{"formula": "KUNbO6", "sg": "Pnma", "xc": "DFT-r2SCAN", "electric field gradient (EFG) Vzz at potassium nuclei [×10²¹ V/m²]": -1.02, "potassium electric field gradient (EFG) asymmetry parameter": 0.87, "absolute value of the nuclear quadrupole coupling constant of potassium [MHz]": 1.49, "highest K NQR frequency [MHz]": 0.835, "electric field gradient (EFG) Vzz at niobium nuclei [×10²¹ V/m²]": -2.79, "niobium electric field gradient (EFG) asymmetry parameter": 0.65}
{"formula": "K2NpCl7", "sg": "C2/c", "xc": "r2SCAN+U", "electric field gradient (EFG) Vzz at potassium nuclei [×10²¹ V/m²]": 0.94, "potassium electric field gradient (EFG) asymmetry parameter": 0.51, "absolute value of the nuclear quadrupole coupling constant of potassium [MHz]": 1.37, "highest K NQR frequency [MHz]": 0.715}
{"formula": "C14H8AuFeN7", "sg": "C2/m, #12", "xc": "r2SCAN+rVV10", "electric field gradient (EFG) Vzz at iron nuclei [×10²¹ V/m²]": -2.90}
{"formula": "YAu2Zn2Ga2", "sg": "R-3m, #166", "xc": "DFT-r2SCAN", "electric field gradient (EFG) Vzz at gallium nuclei [×10²¹ V/m²]": 1.91, "gallium electric field gradient (EFG) asymmetry parameter": 0.00, "absolute value of the nuclear quadrupole coupling constant of gallium [MHz]": 7.92, "highest Ga NQR frequency [MHz]": 3.96}